r2SCAN+rVV10 predicts that Cd3BeTe4 in P-43m (at 300 K) has a third-order force as a percentage of the second-order force for classical thermal displacements of 22, a percentage of the inverse lifetime of heat-carrying phonons due to four-phonon collisions of 22 and a percentage contribution of tunneling to thermal conductivity of 2.
r²SCAN gives GaSbO4 in I41md (at 300 K) a third-order force as a percentage of the second-order force for classical thermal displacements of 12, a percentage of the inverse lifetime of heat-carrying phonons due to four-phonon collisions of 3 and a percentage contribution of tunneling to thermal conductivity of 2.
r2SCAN+rVV10 predicts that GeAsSe in C2/m (T/K = 300) has a third-order force as a percentage of the second-order force for classical thermal displacements of 16, a percentage of the inverse lifetime of heat-carrying phonons due to four-phonon collisions of 15 and a percentage contribution of tunneling to thermal conductivity of 1.
r²SCAN gives YSc3S6 in P21/m (at 300 K) a third-order force as a percentage of the second-order force for classical thermal displacements of 17, a percentage of the inverse lifetime of heat-carrying phonons due to four-phonon collisions of 6 and a percentage contribution of tunneling to thermal conductivity of 12.
r²SCAN predicts that HfY2S5 in Pnma (T/K = 600) has a third-order force as a percentage of the second-order force for classical thermal displacements of 22, a percentage of the inverse lifetime of heat-carrying phonons due to four-phonon collisions of 6 and a percentage contribution of tunneling to thermal conductivity of 20.
r2SCAN+U gives hexagonal indium manganite in P63cm (T/K = 300) a third-order force as a percentage of the second-order force for classical thermal displacements of 16, a percentage of the inverse lifetime of heat-carrying phonons due to four-phonon collisions of 12 and a percentage contribution of tunneling to thermal conductivity of 13.
r²SCAN gives AlScZnS4 in Imma (T/K = 300) a third-order force as a percentage of the second-order force for classical thermal displacements of 18, a percentage of the inverse lifetime of heat-carrying phonons due to four-phonon collisions of 5 and a percentage contribution of tunneling to thermal conductivity of 4.
r²SCAN gives Mg2CaSbN in P4/mmm (T/K = 600) a third-order force as a percentage of the second-order force for classical thermal displacements of 20, a percentage of the inverse lifetime of heat-carrying phonons due to four-phonon collisions of 26 and a percentage contribution of tunneling to thermal conductivity of 11.